CaAl2Cl8 (I41/acd) / r2SCAN+rVV10 / energy above the hull (EAH): 9 meV atom⁻¹ / cohesion energy: 3.94 eV atom⁻¹ / D_calc: 2.03 g/cc
Li4Fe2SiO7 (P-1) / r2SCAN+U / energy above the hull (EAH): 68 meV atom⁻¹ / D_calc: 3.95 g/cc
triclinic C9H18N4O6 (P1, #1) / r2SCAN+rVV10 / energy above the hull (EAH): 102 meV atom⁻¹ / cohesion energy: 4.52 eV atom⁻¹ / D_calc: 1.50 g/cc
monoclinic MoCsF4 (P2_1/c, #14) / r2SCAN+U / energy above the hull (EAH): 0.0 meV atom⁻¹ / D_calc: 4.65 g/cc
RbKMnO4 (Pnma) / r2SCAN+U / energy above the hull (EAH): 0.0 meV atom⁻¹ / D_calc: 3.35 g/cc
orthorhombic AlZnON (Pmc2_1, #26) / DFT (r2SCAN) / energy above the hull (EAH): 0.0 meV atom⁻¹ / cohesion energy: 4.87 eV atom⁻¹ / D_calc: 4.61 g/cc
LiInUBr6 (P-31c) / r2SCAN+U / energy above the hull (EAH): 56 meV atom⁻¹ / D_calc: 4.40 g/cc
orthorhombic PaRb3Se4 (Cmmm, #65) / r2SCAN+rVV10 / energy above the hull (EAH): 41 meV atom⁻¹ / cohesion energy: 4.07 eV atom⁻¹ / D_calc: 4.80 g/cc / formation enthalpy with spin-orbit coupling: -1.556 eV atom⁻¹
triclinic FeCdK2Cl6 (P-1, #2) / r2SCAN+U+rVV10 / energy above the hull (EAH): 33 meV atom⁻¹ / D_calc: 3.07 g/cc
trigonal CoLiK2Cl6 (P-3m1, #164) / r2SCAN+U+rVV10 / energy above the hull (EAH): 38 meV atom⁻¹ / D_calc: 2.60 g/cc
trigonal NaSbTeO6 (P-31c, #163) / DFT (r2SCAN) / energy above the hull (EAH): 0.0 meV atom⁻¹ / cohesion energy: 4.01 eV atom⁻¹ / D_calc: 5.06 g/cc / formation enthalpy with spin-orbit coupling: -1.454 eV atom⁻¹
orthorhombic BaCm2O4 (Pnma, #62) / DFT (r2SCAN) / energy above the hull (EAH): 0.0 meV atom⁻¹ / cohesion energy: 6.31 eV atom⁻¹ / D_calc: 9.82 g/cc / net magnetisation: 0.00 μB per formula unit / formation enthalpy with spin-orbit coupling: -3.302 eV atom⁻¹
melilite-type V2ZnNa2O7 / DFT (r2SCAN) / energy above the hull (EAH): 12 meV atom⁻¹ / cohesion energy: 5.08 eV atom⁻¹ / D_calc: 3.14 g/cc
monoclinic MnTlNa2F8 (C2/m, #12) / r2SCAN+U / energy above the hull (EAH): 29 meV atom⁻¹ / D_calc: 4.55 g/cc / formation enthalpy with spin-orbit coupling: -2.615 eV atom⁻¹
monoclinic ZrGaAcO5 (C2/c, #15) / DFT (r2SCAN) / energy above the hull (EAH): 20 meV atom⁻¹ / cohesion energy: 6.52 eV atom⁻¹ / D_calc: 6.70 g/cc / formation enthalpy with spin-orbit coupling: -3.239 eV atom⁻¹
orthorhombic CdLaRbS3 (Cmcm, #63) / r2SCAN+rVV10 / energy above the hull (EAH): 32 meV atom⁻¹ / cohesion energy: 4.29 eV atom⁻¹ / D_calc: 4.15 g/cc